First-principles data

According to DFT (r2SCAN), TlBF4 (Pnma) has a vibrational frequency with the highest IR intensity of 995 cm⁻¹, an infrared intensity I$_{IR}$ of the strongest IR-active phonon of 758 km/mol, a sum of infrared (IR) band intensities of 2383 km/mol and a highest LO frequency of the IR-active modes of 1152 cm⁻¹.

At the DFT (r2SCAN) level, Sr$_4$PdTi$_3$O$_{12}$ (P$\bar{1}$, triclinic) shows a vibrational frequency with the highest IR intensity of 74 cm⁻¹, an infrared intensity I$_{IR}$ of the strongest IR-active phonon of 5866 km/mol, a sum of infrared (IR) band intensities of 40283 km/mol and a highest LO frequency of the IR-active modes of 760 cm⁻¹.

According to r2SCAN+U+rVV10 and HSE06, jokokuite (MnSO$_4$·5H$_2$O) has a vibrational frequency with the highest IR intensity of 3452 cm⁻¹, an infrared intensity I$_{IR}$ of the strongest IR-active phonon of 2436 km/mol, a sum of infrared (IR) band intensities of 18950 km/mol and a highest LO frequency of the IR-active modes of 3713 cm⁻¹.

At the DFT (r2SCAN) level, LaP$_5$ (P2$_1$/m, monoclinic) shows a vibrational frequency with the highest IR intensity of 462 cm⁻¹, an infrared intensity I$_{IR}$ of the strongest IR-active phonon of 203 km/mol, a sum of infrared (IR) band intensities of 1158 km/mol and a highest LO frequency of the IR-active modes of 496 cm⁻¹.

When CdTe (cubic, F-43m) is measured, the zone-centre LO phonon is 169 cm⁻¹ (298 K, Raman scattering). At the r2SCAN+rVV10 and r2SCAN level, CdTe (P6$_4$22, hexagonal) shows a vibrational frequency with the highest IR intensity of 141 cm⁻¹, an infrared intensity I$_{IR}$ of the strongest IR-active phonon of 176 km/mol, a sum of infrared (IR) band intensities of 324 km/mol and a highest LO frequency of the IR-active modes of 168 cm⁻¹.

At the r2SCAN+U and HSE06 level, ZnFeTi(PO$_4$)$_3$ (R3c, rhombohedral) shows a vibrational frequency with the highest IR intensity of 915 cm⁻¹, an infrared intensity I$_{IR}$ of the strongest IR-active phonon of 4109 km/mol, a sum of infrared (IR) band intensities of 21577 km/mol and a highest LO frequency of the IR-active modes of 1273 cm⁻¹.

According to r2SCAN+U and HSE06, ZrV$_2$O$_6$ (Cm, monoclinic) has a vibrational frequency with the highest IR intensity of 584 cm⁻¹, an infrared intensity I$_{IR}$ of the strongest IR-active phonon of 2303 km/mol, a sum of infrared (IR) band intensities of 13808 km/mol and a highest LO frequency of the IR-active modes of 929 cm⁻¹.

At the PBEsol+U level, ZrNbO$_4$ (I4$_1$md, tetragonal) shows a vibrational frequency with the highest IR intensity of 455 cm⁻¹, an infrared intensity I$_{IR}$ of the strongest IR-active phonon of 3688 km/mol, a sum of infrared (IR) band intensities of 9871 km/mol and a highest LO frequency of the IR-active modes of 763 cm⁻¹.